monoclinic Ba6AsSe2Br3 (C2/m) was studied in r²SCAN+rVV10, where its Ba 5p electron count per atom (filled states) equals 5.9, its centre of gravity of the occupied Ba 5p states with respect to the Fermi energy equals -14.84 eV, its As 4s electron count per atom (filled states) equals 1.8, its centre of gravity of the occupied As 4s states with respect to the Fermi energy equals -10.17 eV, its As 4p electron count per atom (filled states) equals 5.0 and its centre of gravity of the occupied As 4p states with respect to the Fermi energy equals -2.27 eV.
Within r2SCAN, YZrAg (Cmcm) is found to have a zz component of the Y electric-field-gradient tensor in its principal axis system of -4.22 ×10²¹ V/m², an yttrium electric field gradient (EFG) asymmetry parameter of 0.88, a zz component of the Zr electric-field-gradient tensor in its principal axis system of -5.66 ×10²¹ V/m², a zirconium electric field gradient (EFG) asymmetry parameter of 0.96, an absolute value of eQV_zz/h at the zirconium nucleus of 24.1 MHz and a highest NQR transition frequency for Zr of 6.41 MHz.
SrZr2N3 (Immm) was studied in r2SCAN, where its theoretical band gap equals 0.00 eV.
Within BLYP, tetragonal W2MgSi2 (P4/mbm) is found to have a volume of 15.4 Å³ per atom.
P-type carriers in orthorhombic Al5O3N3 (Pmm2) was studied in HSE06 + spin-orbit coupling, where its Seebeck coefficient at 900 K and a carrier concentration of 1e+18 cm⁻³ equals 774 μV/K, its Seebeck coefficient at 900 K and a carrier concentration of 1e+19 cm⁻³ equals 576 μV/K, its Seebeck coefficient at 900 K and a carrier concentration of 1e+20 cm⁻³ equals 377 μV/K and its Seebeck coefficient at 900 K and a carrier concentration of 1e+21 cm⁻³ equals 172 μV/K.
orthorhombic Al4Ga4Ba3 (Immm) was studied in r2SCAN, where its elastic constant C44 equals 39.8 GPa, its elastic constant C55 equals 41.6 GPa and its elastic constant C66 equals 33.0 GPa.
monoclinic diiron trioxide (C2/m) was studied in HSE06, where its ρ equals 4.89 g/cm3 and its ΔE vs. competing phases equals 31 meV atom⁻¹. In experiments on Fe2O3 (haematite (α), R-3c), the density is 5.3 g/cm³.
Within r²SCAN+rVV10, orthorhombic SrBa2Te3 (Immm) is found to have a volume of 41.1 Å³ per atom.
Within r²SCAN+U+rVV10, C4H6NiO6 (P21/c) is found to have a bulk elastic modulus of 16 GPa.
Within HSE06, the Zr 3d5/2 core level of ZrTi7N8 (Fm-3m) is found to have a binding energy relative to the Fermi level of 178.57 eV.
Within r2SCAN, monoclinic TiPu2Tl3S6 (C2/m) is found to have a ΔE_hull of 40 meV atom⁻¹, a cohesive energy per atom of 4.32 eV/atom, a ρ of 7.30 g/cm3 and a SOC-corrected formation energy of -1.347 eV/atom.
The (11-20) surface of BeCd3S2Te2 (R3m) (4.2 Å film) was studied in HSE06, where its average nearest-neighbor distance equals 2.374 angstrom, its distance between the top and bottom atomic planes of the slab equals 3.212 angstrom and its smallest interatomic separation equals 1.995 angstrom.